DFT results

PET-OMat-S (machine-learned potential) predicts that Ti2Ni7 (Fmmm) has a unit cell volume (Z = 4) of 426.8 Å³.
r2SCAN+rVV10 gives trigonal TiWS₂Se₂ (P3m1, #156) a unit cell volume of 119.9 Å³, a number of atoms in the cell of 6 and a volume per atom of 19.99 Å³.
r2SCAN gives La3SeS2 (P-3m1) a unit cell volume of 158.9 Å³, a number of atoms in the cell of 6 and a volume per atom of 26.49 Å³.
r2SCAN predicts that cubic perovskite cesium tribromogermanate has a unit cell volume of 169.2 Å³ and a number of formula units Z of 1.
PBE gives monoclinic ZrHfGe₂Si₂ (C2, #5) a unit cell volume (12 atoms) of 207.0 Å³.
TPSS predicts that tetragonal FeCaO₂ (P4/mmm, #123) has a unit cell volume of 46.81 Å³ and a number of atoms in the cell of 4.
r2SCAN gives monoclinic ordered PbS₀.₆Te₀.₄ (C2/m, #12) a unit cell volume (20 atoms) of 595.4 Å³.
r2SCAN+D3(BJ) predicts that CdF2 (P3m1) has a unit cell volume of 120.6 Å³, a number of atoms in the cell of 9 and a volume per atom of 13.40 Å³.
r2SCAN gives tetragonal CsRbN₃Br (P4/nmm, #129) a unit cell volume (Z = 2) of 319.9 Å³.
HSE06 gives triclinic VTi₆O₁₂ (P1, #1) a unit cell volume (19 atoms) of 191.3 Å³ and a volume per atom of 10.07 Å³.
MACE-MPA-0 (machine-learned potential) predicts that Mg2NiCu (Fm-3m) has a unit cell volume (16 atoms) of 239.4 Å³.
r2SCAN+D3(BJ) gives monoclinic C₆H₆Se₄ (P2₁, #4) a unit cell volume of 444.6 Å³, a number of formula units Z of 2 and a volume per atom of 13.89 Å³.
HSE06 predicts that tetragonal Al₃PdSr (I4mm, #107) has a unit cell volume (Z = 2) of 209.4 Å³.
PBE gives cubic SnAg₄Mg₃ (Im3̄m, #229) a unit cell volume (16 atoms) of 310.6 Å³.
r2SCAN predicts that Rh4CuAl3 (R-3m) has a unit cell volume (hexagonal axes) of 313.5 Å³ and a number of formula units Z of 3.
HSE06+D3 gives orthorhombic terbium sesquiselenide (Tb₂Se₃) (Pnma, #62) a unit cell volume of 468.0 Å³ and a number of atoms in the cell of 20.
r2SCAN gives rhombohedral ZnCdSeTe (R3m, #160) a unit cell volume (hexagonal axes) of 344.8 Å³ and a number of formula units Z of 3.
r2SCAN+rVV10 gives K2LaAcS4 (P2/m) a unit cell volume (8 atoms) of 237.4 Å³ and a volume per atom of 29.68 Å³.
r2SCAN gives hexagonal Zn₃NiTi₂ (P6/mmm, #191) a unit cell volume (Z = 2) of 169.9 Å³.
r2SCAN predicts that tetragonal Al₄Rh₂Ru₄TiTa (I4mm, #107) has a unit cell volume (24 atoms) of 335.7 Å³ and a volume per atom of 13.99 Å³.
PBEsol gives orthorhombic Al₄Ni₂IrRh (Pmm2, #25) a unit cell volume (Z = 1) of 100.7 Å³ and a volume per atom of 12.59 Å³.
PBEsol predicts that SrCaSn2O6 (Fm-3m) has a unit cell volume of 527.2 Å³ and a number of atoms in the cell of 40.
PBEsol predicts that tetragonal AlPtO₄ (I4₁md, #109) has a unit cell volume of 236.4 Å³, a number of formula units Z of 4 and a volume per atom of 9.849 Å³.
PBEsol gives TaIrZn (Imm2) a unit cell volume (6 atoms) of 89.39 Å³.
r2SCAN+rVV10 predicts that triclinic NbNaRb₂S₄ (P1̄, #2) has a unit cell volume (Z = 2) of 470.1 Å³.
HSE06 predicts that tetragonal Ba₃OSe₂ (P4/nmm, #129) has a unit cell volume (12 atoms) of 387.7 Å³ and a volume per atom of 32.31 Å³.
r2SCAN predicts that tetragonal Ag₃Zr₂ (I4/mmm, #139) has a unit cell volume of 196.5 Å³, a number of atoms in the cell of 10 and a volume per atom of 19.65 Å³.
r2SCAN+rVV10 gives orthorhombic MoO₂Cl₂·H₂O (Pmn2₁, #31) a unit cell volume (16 atoms) of 239.8 Å³.
PET-OMat-S (machine-learned potential) gives monoclinic SnCdPbTe₃ (Cm, #8) a unit cell volume of 786.7 Å³, a number of atoms in the cell of 24 and a volume per atom of 32.78 Å³.
rigid-ion Morse (force field) gives tetragonal SnZr₂GeO₈ (I4̄2m, #121) a unit cell volume (24 atoms) of 262.9 Å³ and a volume per atom of 10.96 Å³.
r2SCAN gives C15 Pt₂Na a unit cell volume (Z = 8) of 423.2 Å³ and a volume per atom of 17.63 Å³.
LDA predicts that BaDy2CuO5 (Pnma) has a unit cell volume (36 atoms) of 465.5 Å³.